First-principles data

When HfSn2PtS8 (P3m1) (+3.6% biaxial strain in the (0001) plane) is calculated with rev-vdW-DF2, the median optical transition energy is 3.568 eV, the E_strain is 26.64 meV per atom and the average in-plane normal stress (+ tensile, − compressive) is 5.247 GPa.
We ran DFT (r2SCAN) on Al3BNP3 (Cm) (-2% biaxial strain in the (010) plane) and found that its median optical transition energy is 5.435 eV, its E_strain is 10.68 meV per atom and its average in-plane normal stress (+ tensile, − compressive) is -5.518 GPa.
We ran DFT (PBEsol) on MgGa2Te4 (Fmm2) and found that its median optical transition energy is 3.721 eV.
When copper zinc silicon sulfide (Pmn21) (+1.5% uniaxial strain along [001]) is calculated with DFT (PBEsol), the median optical transition energy is 5.366 eV, the E_strain is 1.721 meV per atom and the tension-positive uniaxial stress is 2.179 GPa.